| Compound | Space group | Method | Result |
|---|---|---|---|
| rhombohedral Be$_{3}$GdAs$_{3}$ | R-3 | r2SCAN shifted to the HSE06 gap | calculated E$_{onset}$ − E$_{g}$ 0.94 eV; direct optical absorption onset E$_{onset}$ at 10 μm⁻¹ 1.96 eV; linear absorption coefficient (direct transitions, 589 nm) 28 per μm; theoretical maximum power conversion efficiency of a 0.5 μm thick solar cell from direct absorption 8.6 % |
| ZrTeS2 | P21/m | r2SCAN+rVV10 shifted to the HSE06 gap | calculated E$_{onset}$ − E$_{g}$ 0.50 eV; direct optical absorption onset E$_{onset}$ at 10 μm⁻¹ 1.59 eV; theoretical maximum power conversion efficiency of a 0.5 μm thick solar cell from direct absorption 12.5 % |
| tetragonal CrCoMg$_{30}$O$_{32}$ | P4/mmm | r2SCAN+U shifted to the HSE06 gap | calculated E$_{onset}$ − E$_{g}$ 0.82 eV; direct optical absorption onset E$_{onset}$ at 10 μm⁻¹ 2.94 eV; linear absorption coefficient (direct transitions, 589 nm) 0.00 per μm; theoretical maximum power conversion efficiency of a 0.5 μm thick solar cell from direct absorption 3.6 % |
| triclinic PtBaLi$_{2}$Cl$_{8}$ | P-1 | r2SCAN+rVV10 shifted to the HSE06 gap | calculated E$_{onset}$ − E$_{g}$ 0.21 eV; direct optical absorption onset E$_{onset}$ at 10 μm⁻¹ 3.50 eV; linear absorption coefficient (direct transitions, 589 nm) 0.00 per μm; theoretical maximum power conversion efficiency of a 0.5 μm thick solar cell from direct absorption 6.1 % |
| Ca4Sb2S | I-42d | r2SCAN+rVV10 shifted to the HSE06 gap | calculated E$_{onset}$ − E$_{g}$ 0.27 eV; direct optical absorption onset E$_{onset}$ at 10 μm⁻¹ 2.32 eV; linear absorption coefficient (direct transitions, 589 nm) 2.5 per μm; theoretical maximum power conversion efficiency of a 0.5 μm thick solar cell from direct absorption 19.9 % |
| tetragonal WNb$_{2}$O$_{6}$ | P4$_{2}$/mnm | r2SCAN+U shifted to the HSE06 gap | calculated E$_{onset}$ − E$_{g}$ 0.45 eV; direct optical absorption onset E$_{onset}$ at 10 μm⁻¹ 1.20 eV; linear absorption coefficient (direct transitions, 589 nm) 45 per μm; theoretical maximum power conversion efficiency of a 0.5 μm thick solar cell from direct absorption 9.0 % |
| monoclinic Ag$_{2}$SiS$_{3}$ | C2/c | r2SCAN shifted to the HSE06 gap | calculated E$_{onset}$ − E$_{g}$ 0.16 eV; direct optical absorption onset E$_{onset}$ at 10 μm⁻¹ 3.53 eV; linear absorption coefficient (direct transitions, 589 nm) 0.43 per μm; theoretical maximum power conversion efficiency of a 0.5 μm thick solar cell from direct absorption 15.8 % |
| orthorhombic PaCs$_{2}$Se$_{3}$ | Cmcm | r2SCAN+rVV10 shifted to the HSE06 gap | calculated E$_{onset}$ − E$_{g}$ 0.00 eV; direct optical absorption onset E$_{onset}$ at 10 μm⁻¹ 4.04 eV; linear absorption coefficient (direct transitions, 589 nm) 1.1 per μm; theoretical maximum power conversion efficiency of a 0.5 μm thick solar cell from direct absorption 15.0 % |
| tetragonal UBiK$_{2}$O$_{6}$ | P4/m | r2SCAN shifted to the HSE06 gap | calculated E$_{onset}$ − E$_{g}$ 0.22 eV; direct optical absorption onset E$_{onset}$ at 10 μm⁻¹ 3.33 eV; linear absorption coefficient (direct transitions, 589 nm) 0.83 per μm; theoretical maximum power conversion efficiency of a 0.5 μm thick solar cell from direct absorption 11.8 % |
| monoclinic UMgNa$_{2}$Se$_{4}$ | P2/m | r2SCAN+rVV10 shifted to the HSE06 gap | calculated E$_{onset}$ − E$_{g}$ 0.47 eV; direct optical absorption onset E$_{onset}$ at 10 μm⁻¹ 3.03 eV; linear absorption coefficient (direct transitions, 589 nm) 0.00 per μm; theoretical maximum power conversion efficiency of a 0.5 μm thick solar cell from direct absorption 8.0 % |